| crystal | symmetry | theory | remark | result |
|---|---|---|---|---|
| B2Se6Sr | Cmc21 | r²SCAN and r²SCAN+rVV10 | signs depend on the cell's orientation | Pockels coefficient (r51) 1.90 pm/V; Pockels coefficient (r23) 0.92 pm/V; Pockels coefficient (r33) 0.79 pm/V; Pockels coefficient (r42) 0.48 pm/V; Pockels coefficient (r13) 0.02 pm/V |
| OSSrZn | P63mc | r2SCAN | signs depend on the cell's orientation | Pockels coefficient (r33) 2.99 pm/V; Pockels coefficient (r13) 0.30 pm/V; Pockels coefficient (r51) 0.14 pm/V |
| Se2F | P1 | r²SCAN and r²SCAN+rVV10 | signs depend on the cell's orientation | Pockels coefficient (r42) 1.82 pm/V; Pockels coefficient (r21) 1.67 pm/V; Pockels coefficient (r52) 1.61 pm/V; Pockels coefficient (r63) 1.29 pm/V; Pockels coefficient (r41) 0.97 pm/V; Pockels coefficient (r62) 0.38 pm/V |
| Al2SeTe3Zn | P1 | r²SCAN and r²SCAN+rVV10 | signs depend on the cell's orientation | Pockels coefficient (r41) -2.94 pm/V; Pockels coefficient (r52) -2.92 pm/V; Pockels coefficient (r63) -2.82 pm/V; Pockels coefficient (r51) 0.56 pm/V; Pockels coefficient (r23) -0.49 pm/V; Pockels coefficient (r43) -0.49 pm/V |
| AgBi2S6Sb | R3 | r²SCAN and r²SCAN+rVV10 | signs depend on the cell's orientation | Pockels coefficient (r33) 5.23 pm/V; Pockels coefficient (r22) 5.21 pm/V; Pockels coefficient (r13) 4.85 pm/V; Pockels coefficient (r11) -3.30 pm/V; Pockels coefficient (r51) 3.29 pm/V; Pockels coefficient (r41) -1.37 pm/V |
| Ag4O4STe | P213 | r2SCAN | signs depend on the cell's orientation | Pockels coefficient (r41) 2.24 pm/V |
| Ag2AsPSe4 | P1 | r²SCAN and r²SCAN+rVV10 | signs depend on the cell's orientation | Pockels coefficient (r22) -6.72 pm/V; Pockels coefficient (r11) -4.51 pm/V; Pockels coefficient (r43) -2.41 pm/V; Pockels coefficient (r63) -2.30 pm/V; Pockels coefficient (r32) -2.20 pm/V; Pockels coefficient (r53) -2.04 pm/V |
| Bi14O36Se5 | C2 | r2SCAN | signs depend on the cell's orientation | Pockels coefficient (r63) 0.12 pm/V; Pockels coefficient (r12) -0.08 pm/V |
| O7STe2 | Pmn21 | r²SCAN and r²SCAN+rVV10 | signs depend on the cell's orientation | Pockels coefficient (r33) 11.4 pm/V; Pockels coefficient (r23) 6.80 pm/V; Pockels coefficient (r13) 4.45 pm/V; Pockels coefficient (r42) 3.35 pm/V; Pockels coefficient (r51) -1.15 pm/V |
| HgZnS2 | Pmn21 | r2SCAN | signs depend on the cell's orientation | Pockels coefficient (r51) -9.22 pm/V; Pockels coefficient (r13) -7.26 pm/V; Pockels coefficient (r23) 6.56 pm/V; Pockels coefficient (r42) 5.40 pm/V; Pockels coefficient (r33) 0.66 pm/V |
| BeTe2Zn | Pmn21 | r²SCAN and r²SCAN+rVV10 | signs depend on the cell's orientation | Pockels coefficient (r23) -1.67 pm/V; Pockels coefficient (r42) -1.64 pm/V; Pockels coefficient (r51) 1.54 pm/V; Pockels coefficient (r13) 1.51 pm/V; Pockels coefficient (r33) 0.02 pm/V |
| Cu4P10Sn | R3m | r2SCAN | signs depend on the cell's orientation | Pockels coefficient (r13) -2.00 pm/V; Pockels coefficient (r22) -1.57 pm/V; Pockels coefficient (r51) -1.39 pm/V; Pockels coefficient (r33) -0.82 pm/V |
| AgGa5S4Se4 | P-42m | r2SCAN | signs depend on the cell's orientation | Pockels coefficient (r63) -2.93 pm/V; Pockels coefficient (r41) -2.65 pm/V |
| Ca2GaAlO5 | Ima2 | r2SCAN | signs depend on the cell's orientation | Pockels coefficient (r13) 1.02 pm/V; Pockels coefficient (r33) -0.99 pm/V; Pockels coefficient (r51) 0.93 pm/V; Pockels coefficient (r23) 0.52 pm/V; Pockels coefficient (r42) 0.16 pm/V |
| InSSb | Cm | r²SCAN and r²SCAN+rVV10 | signs depend on the cell's orientation | Pockels coefficient (r53) 0.86 pm/V; Pockels coefficient (r11) -0.79 pm/V; Pockels coefficient (r62) -0.62 pm/V; Pockels coefficient (r31) 0.14 pm/V |
| Ca2LaNbO6 | R3 | r2SCAN | signs depend on the cell's orientation | Pockels coefficient (r33) 12.3 pm/V; Pockels coefficient (r51) 2.48 pm/V; Pockels coefficient (r22) -2.03 pm/V; Pockels coefficient (r13) 1.80 pm/V; Pockels coefficient (r11) 1.44 pm/V; Pockels coefficient (r41) 1.00 pm/V |